| Formula | Space group | Theory | Result |
|---|---|---|---|
| monoclinic Pu2CeTl3S6 | C2/m | r2SCAN+rVV10 | Ce-site μ_spin magnitude (incl. SOC) 1.00 μ_B; Pu-site μ_spin magnitude (incl. SOC) 4.53 μ_B; total spin mag. moment incl. SO coupling 10.68 μB per formula unit |
| monoclinic Pa2AgRb2Se6 | C2/m | r2SCAN+rVV10 | Pa-site μ_spin magnitude (incl. SOC) 0.41 μ_B; total spin mag. moment incl. SO coupling 0.89 μB per formula unit |
| HfMn2Ga5 | I4/mmm | r2SCAN meta-GGA | Mn-site μ_spin magnitude (incl. SOC) 3.23 μ_B; total spin mag. moment incl. SO coupling 6.07 μB per formula unit |
| monoclinic NpAgNaS3 | P21/m | r2SCAN meta-GGA | Np-site μ_spin magnitude (incl. SOC) 2.75 μ_B |
| triclinic AuNpP2O8 | P-1 | r2SCAN+U | Np-site μ_spin magnitude (incl. SOC) 1.78 μ_B; total spin mag. moment incl. SO coupling 1.88 μB per formula unit |
| monoclinic PtRh6Cr2 | C2/m | r2SCAN meta-GGA | Cr-site μ_spin magnitude (incl. SOC) 2.73 μ_B |
| Fr2KAmF6 | Fm-3m | r2SCAN meta-GGA | Am-site μ_spin magnitude (incl. SOC) 5.19 μ_B; total spin mag. moment incl. SO coupling 5.83 μB per formula unit |
| Hf3FeNi2 | Cmmm | r2SCAN meta-GGA | Fe-site μ_spin magnitude (incl. SOC) 1.55 μ_B; total spin mag. moment incl. SO coupling 1.47 μB per formula unit |
| hexagonal PbHgEu | P63mc | r2SCAN meta-GGA | Eu-site μ_spin magnitude (incl. SOC) 6.88 μ_B |
| trirutile Cr2TeO6 | - | r2SCAN+U | Cr-site μ_spin magnitude (incl. SOC) 2.40 μ_B |
| Mg2MnTeO6 | R3 | r2SCAN+U | Mn-site μ_spin magnitude (incl. SOC) 4.16 μ_B |
| hexagonal Al3OsU2 | P63/mmc | r2SCAN meta-GGA | U-site μ_spin magnitude (incl. SOC) 2.22 μ_B; total spin mag. moment incl. SO coupling 5.35 μB per formula unit |
| orthorhombic NpTl3Te4 | Cmmm | r2SCAN+rVV10 | Np-site μ_spin magnitude (incl. SOC) 3.46 μ_B |
| rhombohedral AuCuO2 | R-3m | r2SCAN meta-GGA | Cu-site μ_spin magnitude (incl. SOC) 0.88 μ_B |
| monoclinic EuGe2I6 | C2/m | r2SCAN+rVV10 | Eu-site μ_spin magnitude (incl. SOC) 6.88 μ_B; total spin mag. moment incl. SO coupling 6.98 μB per formula unit |
| monoclinic Co2HgCl6 | C2/c | r2SCAN+U+rVV10 | Co-site μ_spin magnitude (incl. SOC) 2.57 μ_B |
| orthorhombic Pt5Mn3 | Cmmm | r2SCAN meta-GGA | Mn-site μ_spin magnitude (incl. SOC) 4.02 μ_B; total spin mag. moment incl. SO coupling 4.23 μB per formula unit |
| orthorhombic AgSbF7 | Pnma | r2SCAN meta-GGA | Ag-site μ_spin magnitude (incl. SOC) 0.44 μ_B |
| tetragonal Gd2GeWO8 | I-4 | r2SCAN meta-GGA | Gd-site μ_spin magnitude (incl. SOC) 6.86 μ_B |
| TaNb4S8 | P63/mmc | r2SCAN meta-GGA | Ta-site μ_spin magnitude (incl. SOC) 0.54 μ_B; total spin mag. moment incl. SO coupling 1.04 μB per formula unit |
| CsPuSeS | R3m | r2SCAN+rVV10 | Pu-site μ_spin magnitude (incl. SOC) 4.59 μ_B; total spin mag. moment incl. SO coupling 4.85 μB per formula unit |
| rhombohedral Fe17Th2 | R-3m | r2SCAN meta-GGA | Th-site μ_spin magnitude (incl. SOC) 0.43 μ_B; total spin mag. moment incl. SO coupling 42.83 μB per formula unit |
| monoclinic FeFrSe2 | C2/c | r2SCAN+rVV10 | Fe-site μ_spin magnitude (incl. SOC) 3.36 μ_B |
| orthorhombic Ga5U3 | Cmcm | r2SCAN meta-GGA | U-site μ_spin magnitude (incl. SOC) 2.26 μ_B |